DFT results

C₆O₃N₆ (P6₃/m), F replacing O | the study of a defect in HSE06 (with r²SCAN+rVV10's lattice and size correction) | deepest defect energy level above the VBM or below the CBM, whichever is closer (DFT-HSE06): 1.53 eV | EC − ED of the dopant (HSE06): 1.53 eV
Be2Ge2As3P (C2), As on Be's site | the study of a defect in HSE06 (with r²SCAN's lattice and size correction) | deepest defect energy level above the VBM or below the CBM, whichever is closer (DFT-HSE06): 0.39 eV